compound  space group  functional  result
LaHg3  P63/mmc  r2SCAN  unit cell volume (Z = 2) 207.4 Å³
Na5InS4  P21/m  PET-MAD-S 1.6 (machine-learned potential)  unit-cell volume (Z = 2) 463.3 Å³
Sc4Rh2InGa  R-3m  r2SCAN  cell volume V (hexagonal axes, 24 atoms) 444.2 Å³
Ba2CrO4  I4/mmm  SevenNet-l3i5 (machine-learned potential)  unit cell volume (Z = 2) 219.6 Å³